Computed values

Compound, Space group, Functional, Volume per atom [Å³/atom]
SrPtBe, P213, DFT-r2SCAN, 21.0